Calculated properties

| Formula | Symmetry | Method | Remark | Result |
|---|---|---|---|---|
| tetragonal TaCo8 | I4/mmm, tetragonal | HSE06 | - | magnetic moment 13.27 μB/formula unit |
| trigonal Ag2HfF6 | P-3m1, trigonal | HSE06 | - | net moment per formula unit 0.00 μB |
| hexagonal MnNBr | P-6m2, hexagonal | r²SCAN+rVV10 | not the ground state | total spin moment per formula unit 4.00 μB |
| hexagonal SrPdAu4 | P-6m2, hexagonal | r²SCAN | - | net moment per formula unit 0.00 μB |
| monoclinic C12H8Eu2N4O14 | C2/c, monoclinic | r²SCAN+rVV10 | - | total spin moment 6.0 μB/formula unit |
| tetragonal NbSiTe | P4/nmm, tetragonal | r²SCAN+D4 | - | net moment 0.00 μB/formula unit |
| YNiP | P63/mmc | r²SCAN | - | total spin moment per formula unit 0.00 μB |
| orthorhombic MnFe2Ni9 | Cmmm, orthorhombic | revTPSS | another spin order may be lower | total magnetic moment 14.97 μB/formula unit |